Simulation summary

La4RhPTe2 [#10] | r2SCAN+rVV10 | average QTAIM charge of La 1.55 e | average QTAIM charge of Rh -1.80 e | average QTAIM charge of P -1.81 e | average QTAIM charge of Te -1.30 e
V2B5 [C2/m] | r2SCAN | mass per unit volume 4.85 g/cm³ | energy relative to competing phases 39 meV/atom | cohesive energy Ec 6.36 eV/atom | electronic density of states at the Fermi level N(EF) 0.35 per eV per atom
Li5Ni5Sn2O12 [C2] | r2SCAN+U | computed energy gap 0.71 eV
SrAg(SeO3)2 [#15], 600 K | r2SCAN | intragrain lattice thermal conductivity along a for a grain size of 100 nm 0.74 W/m-K | lattice contribution to the thermal conductivity along b within one grain of size 100 nm 1.4 W/m-K | grain-interior phonon thermal conductivity parallel to c at 100 nm grain size 1.2 W/m-K
h-MnScO3 | r2SCAN+U | average linear thermal expansion coefficient at 1000 K 9.4 ppm/°C | average linear thermal expansion coefficient at 1300 K 9.5 ppm/°C
Ag2CdSnSe3S [#8], native S interstitial | r2SCAN+rVV10, against HSE06's band edges | depth of the donor charge transition level from the CBM 0.62 eV | ionization energy of the deepest defect level, measured from the nearer band edge 0.20 eV
BaSe3 (barium triselenide) [#113] | r2SCAN+rVV10 | principal EFG component Vzz at the Ba site -2.08 ×10²¹ V/m² | asymmetry parameter of the electric field gradient at Ba 0.00 | Ba quadrupolar coupling constant CQ (absolute value) 11.9 MHz | maximum barium nuclear quadrupole resonance (NQR) frequency 5.93 MHz
Sc3Te4 [#55] | r2SCAN+rVV10 | volume per atom 28.5 Å³ per atom
C4H5N3O2 [#14] | r2SCAN+rVV10 | m*_DOS (electrons) 4.1 mₑ | effective DOS Nc (T = 300 K) 2.1e+20 cm^-3 | energy difference between the first and second conduction bands 0.00 eV | effective mass of a hole (m*h) 8.0 mₑ | m*_DOS,h 9.9 mₑ | hole effective density of states (Nv) at room temperature 7.8e+20 cm^-3
CaSnO3 (calcium stannate) [#63], 600 K | r2SCAN | cubic anharmonic force as a percentage of the harmonic force at classical thermal displacements 21 | four-phonon percentage of the total scattering rate of heat-carrying phonons 12 | tunnelling contribution as a percentage of thermal conductivity 9
ZrP2O7 [Pnnm], N on O's site, site 2c at 0 0.5 0 | r2SCAN with HSE06 band edges (remark: The perfect crystal gains by a distortion that a defect or a carrier set off in another calculation, so it is probably unstable at 0 K, and these numbers are for the undistorted form) | zero-phonon line (ZPL) for electron capture at q = 0 3.86 eV | dFC (electron capture, initial charge state 0) 1.41 eV | avg. phonon energy (e⁻ capture at q = 0) 100 meV | Huang–Rhys factor (lower bound) for electron capture in the 0 charge state 14.1 | classical ΔEb for nonradiative electron capture at charge 0 1.06 eV | peak emission energy Eem for electron capture at charge 0 (if radiative) 2.45 eV
Sc5Co4In [#123] | r2SCAN with spin–orbit coupling | spin part of the magnetisation 0.12 T